At the r2SCAN level, Ag₃GaAl₃ intermetallic (space group P6₃/m, no. 176) shows an electric field gradient Vzz at Ag of 1.67 ×10²¹ V/m², an EFG asymmetry (Ag) of 0.34, an electric field gradient Vzz at Ga of 3.23 ×10²¹ V/m², an EFG asymmetry (Ga) of 0.00, a magnitude of the Ga quadrupole coupling constant of 13.4 MHz and a highest Ga NQR frequency of 6.68 MHz.
At the r2SCAN level, SrPd₅Sb₂ (strontium palladium antimonide) (space group Immm, no. 71) shows an electric field gradient Vzz at Sr of 2.63 ×10²¹ V/m², an EFG asymmetry (Sr) of 0.88, a magnitude of the Sr quadrupole coupling constant of 19.4 MHz, a highest Sr NQR frequency of 3.02 MHz, an electric field gradient Vzz at Sb of 15.5 ×10²¹ V/m² and an EFG asymmetry (Sb) of 0.84.
According to r2SCAN+rVV10, K₂Cd₂SeS₂ (space group C2/m, no. 12) has an electric field gradient Vzz at K of 2.79 ×10²¹ V/m², an EFG asymmetry (K) of 0.13, a magnitude of the K quadrupole coupling constant of 4.07 MHz, a highest K NQR frequency of 2.04 MHz, an electric field gradient Vzz at Cd of 5.61 ×10²¹ V/m² and an EFG asymmetry (Cd) of 0.29.
According to r2SCAN+rVV10, TlBaVS₄ (thallium barium vanadium sulfide) (space group P2₁/m, no. 11) has an electric field gradient Vzz at V of -1.58 ×10²¹ V/m², an EFG asymmetry (V) of 0.15, a magnitude of the V quadrupole coupling constant of 1.99 MHz and a highest V NQR frequency of 0.425 MHz.
According to r2SCAN, Zr₅N₂ (zirconium nitride) (space group C2/c, no. 15) has an electric field gradient Vzz at N of 0.67 ×10²¹ V/m², an EFG asymmetry (N) of 0.25, a magnitude of the N quadrupole coupling constant of 0.329 MHz and a highest N NQR frequency of 0.267 MHz.
At the r2SCAN level, YVSi (yttrium vanadium silicide) (space group P4/nmm, no. 129) shows an electric field gradient Vzz at Si of 0.56 ×10²¹ V/m² and an EFG asymmetry (Si) of 0.00.
At the r2SCAN level, ScV₂Al₄ intermetallic (space group I4/mmm, no. 139) shows an electric field gradient Vzz at Sc of 1.39 ×10²¹ V/m², an EFG asymmetry (Sc) of 0.00, a magnitude of the Sc quadrupole coupling constant of 7.39 MHz, a highest Sc NQR frequency of 1.58 MHz, an electric field gradient Vzz at V of -6.06 ×10²¹ V/m² and an EFG asymmetry (V) of 0.00.
At the r2SCAN+rVV10 level, AgGaSe₂ (silver gallium diselenide) (space group Pmn2₁, no. 31) shows an electric field gradient Vzz at Ag of 3.06 ×10²¹ V/m², an EFG asymmetry (Ag) of 0.54, an electric field gradient Vzz at Ga of -7.47 ×10²¹ V/m², an EFG asymmetry (Ga) of 0.10, a magnitude of the Ga quadrupole coupling constant of 30.9 MHz and a highest Ga NQR frequency of 15.5 MHz.
According to r2SCAN+rVV10, Rb₆PbBr₈ (rubidium lead bromide) (space group R3̄, no. 148) has an electric field gradient Vzz at Rb of -1.52 ×10²¹ V/m², an EFG asymmetry (Rb) of 0.95, a magnitude of the Rb quadrupole coupling constant of 4.90 MHz, a highest Rb NQR frequency of 2.80 MHz, an electric field gradient Vzz at Pb of 1.65 ×10²¹ V/m² and an EFG asymmetry (Pb) of 0.00.
At the r2SCAN level, Pd2Pt5Sn (space group Pbam) shows an electric field gradient Vzz at Pd of -3.18 ×10²¹ V/m², an EFG asymmetry (Pd) of 0.55, a magnitude of the Pd quadrupole coupling constant of 50.8 MHz, a highest Pd NQR frequency of 14.5 MHz, an electric field gradient Vzz at Sn of -4.14 ×10²¹ V/m² and an EFG asymmetry (Sn) of 0.23.
According to r2SCAN+U, Tl₂CuCdF₆ (thallium copper cadmium fluoride) (space group I4/mmm, no. 139) has an electric field gradient Vzz at Cd of -6.38 ×10²¹ V/m² and an EFG asymmetry (Cd) of 0.00.
At the r2SCAN level, SrRh₄Sn₂ intermetallic (space group P4₂/mnm, no. 136) shows an electric field gradient Vzz at Sr of -2.65 ×10²¹ V/m², an EFG asymmetry (Sr) of 0.37, a magnitude of the Sr quadrupole coupling constant of 19.5 MHz, a highest Sr NQR frequency of 3.22 MHz, an electric field gradient Vzz at Rh of -2.55 ×10²¹ V/m² and an EFG asymmetry (Rh) of 0.47.